Simulation summary

Crystal & Space group & Theory & Remark & Result \\
\hline
TiVSi4 & Amm2 & PBEsol & - & volume of the unit cell 159.7 Å³; number of formula units Z 2 \\
Ti$_{8}$Ta$_{4}$Sn$_{5}$C$_{8}$ & P$\bar{6}$m2 & r²SCAN & - & volume of the unit cell (25 atoms) 350.5 Å³; volume per atom 14.02 Å³ \\
cubic zinc sulfide & - & PBE & - & volume of the unit cell 161.3 Å³; number of atoms in the cell 8 \\
SrCaLa$_{4}$In$_{2}$N$_{2}$ & I4/mmm & r²SCAN & - & volume of the unit cell 538.1 Å³; number of formula units Z 2; volume per atom 26.90 Å³ \\
La3YPSbBi2 & Pm & r²SCAN & - & volume of the unit cell 262.3 Å³; number of formula units Z 1 \\
MnFe$_{3}$Ni & R3m & PET-OMat-S (machine-learned potential) & - & volume of the unit cell (hexagonal axes) 159.3 Å³; number of atoms in the cell 15 \\
K2PuO2F4 & C2/m & r²SCAN & - & volume of the unit cell 291.6 Å³; number of formula units Z 2 \\
ZrTi$_{5}$AlAs$_{2}$ & Amm2 & PET-MAD-S 1.6 (machine-learned potential) & - & volume of the unit cell 308.5 Å³; number of atoms in the cell 18; volume per atom 17.14 Å³ \\
HfTaZr & P3m1 & r²SCAN & doubtful & volume of the unit cell 63.01 Å³; number of formula units Z 1 \\
ZnCdMnNbO$_{6}$ & P1 & HSE06 & - & volume of the unit cell (Z = 1) 113.2 Å³ \\
CuCdAlO$_{3}$ & P3m1 & r²SCAN & - & volume of the unit cell 63.42 Å³; number of formula units Z 1 \\
germanium monosulfide (GeS) & R$\bar{3}$m & rVV10 & - & volume of the unit cell (hexagonal axes, 12 atoms) 272.3 Å³; volume per atom 22.69 Å³ \\
Ga3AlP2N2 & Pm & r²SCAN & - & volume of the unit cell 122.0 Å³; number of formula units Z 1 \\
cupric oxide (CuO) & F$\bar{4}$3m & MACE-MPA-0 (machine-learned potential) & - & volume of the unit cell 92.79 Å³; number of formula units Z 4 \\
Y$_{3}$C$_{2}$ & R$\bar{3}$m & LDA & - & volume of the unit cell (hexagonal axes, 15 atoms) 300.1 Å³ \\
Cd$_{3}$HgZn$_{2}$S$_{6}$ & Cm & Stillinger-Weber (force field) & - & volume of the unit cell 554.3 Å³; number of atoms in the cell 24 \\
chromium trioxide (CrO$_{3}$) & Ama2 & PET-OMAD-S+D3(BJ) (machine-learned potential) & - & volume of the unit cell (Z = 4) 220.3 Å³; volume per atom 13.77 Å³ \\
Mn$_{8}$Co & I4/mmm & r²SCAN & - & volume of the unit cell 253.1 Å³; number of atoms in the cell 18 \\
Cs$_{2}$NbSCl$_{5}$ & I4mm & r²SCAN+rVV10 & - & volume of the unit cell (18 atoms) 534.4 Å³ \\
Zr$_{3}$TiPd$_{4}$Sn$_{4}$ & P$\bar{4}$3m & MACE-MPA-0 (machine-learned potential) & - & volume of the unit cell 255.4 Å³; number of formula units Z 1 \\
CaHf$_{5}$Pd & P1 & r²SCAN & - & volume of the unit cell (Z = 8) 1310 Å³ \\
Ge2As2Te5 & P3m1 & rev-vdW-DF2 & - & volume of the unit cell 250.8 Å³; number of formula units Z 1 \\
Cr3B7O13F & F-43c & r²SCAN+U & - & volume of the unit cell (192 atoms) 1761 Å³; volume per atom 9.170 Å³ \\
Ni3S2 & R32 & MACE-MPA-0 (a learned potential that was trained on PBE), at its own relaxed structure and not DFT's & - & volume of the unit cell (hexagonal axes, Z = 3) 201.3 Å³ \\